Calculated properties

When ordered Mg0.5Zn0.5Cl2 [P-1, #2] is calculated with PET-OMat-S+D3(BJ) (machine-learned potential), the unit cell volume (6 atoms) is 129.9 Å³ and the volume per atom is 21.66 Å³.
We ran r2SCAN+rVV10 on CuInGe2P4 [P-42c, #112] and found that its unit cell volume is 327.7 Å³ and its number of atoms in the cell is 16.